B3AsS6 (space group Pa-3) by DFT-r2SCAN -> calculated density 1.97 g/cm³, E_coh per atom 4.36 eV per atom